Ti2RhPd (P4/mmm)
functional: r²SCAN
nearest neighbours (Ti–Pd): 2.73 Å
nearest neighbours (Ti–Rh): 2.73 Å

NiMn3(PO4)4 (Pm)
functional: r2SCAN+U
nearest neighbours (P–O): 1.49 Å
nearest neighbours (Mn–O): 1.87 Å
nearest neighbours (Ni–O): 1.93 Å

Sm2Rh3Ge (R-3m)
functional: r²SCAN
nearest neighbours (Rh–Ge): 2.56 Å
nearest neighbours (Sm–Rh): 2.92 Å

Y3Ni2Sn2 (Immm)
functional: r²SCAN
nearest neighbours (Ni–Ni): 2.22 Å
nearest neighbours (Ni–Sn): 2.61 Å
nearest neighbours (Y–Ni): 2.87 Å

C7H5ON (P-1)
functional: r2SCAN+rVV10
nearest neighbours (H–O): 0.99 Å
nearest neighbours (C–H): 1.08 Å
nearest neighbours (C–N): 1.16 Å
nearest neighbours (C–O): 1.35 Å
nearest neighbours (C–C): 1.39 Å

CoSb2O6 (P42/mnm)
functional: r2SCAN+U
nearest neighbours (Sb–O): 1.98 Å
nearest neighbours (Co–O): 2.05 Å

FePd8Cu2 (C2/m)
functional: r²SCAN
nearest neighbours (Pd–Cu): 2.64 Å
nearest neighbours (Fe–Pd): 2.66 Å
nearest neighbours (Pd–Pd): 2.69 Å

HgScNpO6 (P312)
functional: r²SCAN
nearest neighbours (Np–O): 2.01 Å
nearest neighbours (Sc–O): 2.10 Å
nearest neighbours (Hg–O): 2.39 Å

Rb2Mn2US6 (C2/m)
functional: r2SCAN+rVV10
nearest neighbours (Mn–S): 2.47 Å
nearest neighbours (U–S): 2.60 Å
nearest neighbours (Rb–S): 3.23 Å

Sb8S9 (R-3m)
functional: r2SCAN+rVV10
nearest neighbours (Sb–S): 2.67 Å
nearest neighbours (Sb–Sb): 2.83 Å

Zr8C4ON3 (R-3m)
functional: r²SCAN
nearest neighbours (Zr–C): 2.27 Å
nearest neighbours (Zr–N): 2.33 Å
nearest neighbours (Zr–O): 2.38 Å

LiYbAs (Pnma)
functional: r²SCAN
nearest neighbours (Li–As): 2.60 Å
nearest neighbours (Yb–As): 2.95 Å